1. Pb$_2$GeS$_4$ (space group P2$_1$/m, monoclinic): MACE-MPA-0 (machine-learned potential) cell volume V 366.7 Å³, number of atoms in the cell 14, volume per atom 26.19 Å³
2. In6Te2S (space group C2/m): PBEsol volume of the conventional unit cell 507.5 Å³, number of formula units Z 2, volume per atom 28.20 Å³
3. AgSbO$_2$ (space group Pmc2$_1$, orthorhombic): PBE volume of the unit cell (8 atoms) 124.0 Å³
4. Al$_4$PAs$_2$Sb (space group R3m, rhombohedral): HISS+SOC unit cell volume (hexagonal axes) 564.4 Å³, number of formula units Z 3
5. Li7Au2 (space group P-31m): PBEsol volume of the unit cell (Z = 1) 148.1 Å³
6. C$_9$H$_5$N (space group P-1, triclinic): HSE06+D3(BJ) unit cell volume (Z = 2) 334.6 Å³, volume per atom 11.15 Å³
7. Pb$_4$Sb$_2$Te$_2$S$_5$ (space group R-3m, rhombohedral): r²SCAN+rVV10 cell volume (hexagonal axes, Z = 3) 1078 Å³
8. LiRuTeO$_6$ (space group P4$_2$nm, tetragonal): r²SCAN volume of the unit cell (Z = 2) 190.6 Å³
9. LuOH (space group F-43m, cubic): MACE-MPA-0 (machine-learned potential) unit cell volume (Z = 4) 136.1 Å³
10. InGa2AlP4 (space group I-42m): PBEsol unit-cell volume 342.5 Å³, number of formula units Z 2, volume per atom 21.40 Å³
11. Sn$_7$C (space group P-43m, cubic): r²SCAN-L volume of the unit cell (Z = 1) 241.1 Å³
12. Li$_2$ZrBr$_6$ (space group Fddd, orthorhombic): r²SCAN conventional cell volume 2038 Å³, number of formula units Z 8, volume per atom 28.31 Å³
13. barium tellurite (space group P2$_1$/m, monoclinic): r²SCAN unit cell volume 187.7 Å³, number of formula units Z 2, volume per atom 18.77 Å³
14. W$_3$Co$_2$C (space group P4$_1$32, cubic): r²SCAN cell volume 299.8 Å³, number of formula units Z 4, volume per atom 12.49 Å³
15. B2 LaCd: LDA cell volume V (Z = 1) 55.45 Å³
16. Mg$_2$Pd$_3$Au (space group Cmmm, orthorhombic): r²SCAN unit cell volume (12 atoms) 189.6 Å³
17. LiAlO2 (space group I-42d): r²SCAN unit cell volume (16 atoms) 161.0 Å³, volume per atom 10.06 Å³
18. Al$_4$PSb$_3$ (space group Pmm2, orthorhombic): PBE volume of the unit cell 220.7 Å³, number of formula units Z 1
19. Rb2GeSeTe (space group P21/m): r²SCAN unit-cell volume 406.0 Å³, number of formula units Z 2, volume per atom 40.60 Å³
20. NaBaSeF (space group P4/nmm): N12 unit cell volume (8 atoms) 191.0 Å³
21. Ni$_5$GeO$_4$(BO$_3$)$_2$ (space group Pmc2$_1$, orthorhombic): r²SCAN+U unit cell volume (Z = 2) 334.4 Å³, volume per atom 9.290 Å³
22. Ti$_4$S$_7$Se (space group P3m1, trigonal): r²SCAN+D3(BJ) volume of the unit cell 236.2 Å³, number of formula units Z 1
23. LuNiSi$_3$ (space group Cmmm, orthorhombic): B3LYP unit cell volume 324.0 Å³, number of atoms in the cell 20
24. ScTiNO$_2$ (space group Imma, orthorhombic): SCAN unit-cell volume 213.8 Å³, number of atoms in the cell 20, volume per atom 10.69 Å³
25. SrCo$_2$AsN (space group Cmcm, orthorhombic): r²SCAN unit cell volume (20 atoms) 296.0 Å³
26. Mg3ZnS2Se2 (space group C2): r²SCAN conventional cell volume (16 atoms) 377.1 Å³, volume per atom 23.57 Å³
27. NiCoPd (space group P3m1, trigonal): PBE unit cell volume (3 atoms) 37.86 Å³
28. Zr$_5$Ge$_2$Sb$_2$ (space group Cmcm, orthorhombic): r²SCAN conventional cell volume 738.0 Å³, number of formula units Z 4, volume per atom 20.50 Å³
29. PbSnSb$_2$ (space group R3m, rhombohedral): PET-MAD-S 1.6+D3(BJ) (machine-learned potential) volume of the conventional unit cell (hexagonal axes) 483.0 Å³, number of formula units Z 3, volume per atom 40.25 Å³
30. W$_2$GeSi$_3$ (space group Amm2, orthorhombic): LAK volume of the conventional unit cell 167.3 Å³, number of formula units Z 2
31. Nd3Mn8Ge4 (space group P63mc): PBE conventional cell volume (30 atoms) 507.9 Å³
32. NaTlO$_2$ (space group R-3m, rhombohedral): LDA unit cell volume (hexagonal axes, Z = 3) 154.2 Å³